Computed values

crystal; space group; case; functional; remark; result
Ag2HgSiSTe3; Cm; -; r2SCAN; -; volume 29.4 Å³ per atom
AuBrCl; P21/m; -; vdW-DF3-opt2; -; volume 26.9 Å³ per atom
Ce3Au3Bi4; I-43d; -; r²SCAN+rVV10; -; "largest spin moment within a sphere 1.02 μB; mean spin splitting in the top 1 eV of filled states 0.008 eV; mean spin splitting in the bottom 1 eV of empty states 0.009 eV"
Sr3Ce2ZrAs6; C2/m; -; HSE06; -; "calculated least direct gap 1.04 eV; calculated band gap with spin-orbit coupling 0.59 eV"
Zr3InN2; P63/mmc; at 8 GPa; PET-OMAD-S (machine-learned potential); -; volume 14.5 Å³ per atom
BaIrAl6; P4/mmm; -; r2SCAN; -; resistivity times mean free path along worst axis 31.0 ×10⁻¹⁶ Ω m²
YTiSi3; P63/mmc; -; r2SCAN; -; "unscreened plasma energy of free electrons 3.21 eV; least unscreened plasma energy over polarisations 3.14 eV; lowest plasmon 16.52 eV; sunlight absorbed by an opaque piece 48 %; daylight through a 10 nm film 24 %; width of hyperbolic range 0.00 eV"
Cs2Rb3UO6; C2/m; -; r2SCAN; -; "hole mass (at 12° from the normal to the ab plane) 3.2 m_e; hole mass (at 12° from a) 4.5 m_e; hole mass (along b) 5.1 m_e"
SrCaH4; Pnma; -; r2SCAN; -; volume 13.3 Å³ per atom
La2AlO4; P21/c; -; r2SCAN; -; calculated band gap 2.45 eV
Cu2VO5; C2/m; -; r²SCAN+U; -; "density 4.13 g/cm³; energy above competing phases 90 meV/atom"
Sr3Pd2Au3(001) surface; Cmcm; -; RPBE; relaxed again to a volume 8% larger than its try's; adsorption energy of CO by RPBE -0.50 eV
Li4AgCu3F12; Im-3; -; r²SCAN+U; -; "interband ε2 (3 eV) 0.89; interband ε2 (5 eV) 0.58"
Na2LiRhCl6; R3; -; MACE-MPA-0 (machine-learned potential); -; lowest optical phonon at the zone centre (negative if imaginary) 64.62 cm⁻¹
Cs2LiInCl6; P-3m1; +1.5% uniaxial strain along [1-100], other dimensions held; r2SCAN; -; "energy relative to the unstrained cell 0.556 meV/atom; uniaxial stress, positive in tension 0.402 GPa"
film of rhombohedral CaCO3(10-14) on orthorhombic Ta3N5(001); -; -; r²SCAN+rVV10 with HSE06 band edges; -; "valence offset (film less substrate) -2.56 eV; conduction offset (film less substrate) 2.33 eV"